Calculated properties

spinel CuTi$_2$S$_4$ was studied in r2SCAN meta-GGA, where its electronic density of states at the Fermi level N(E$_F$) equals 0.46 per eV per atom.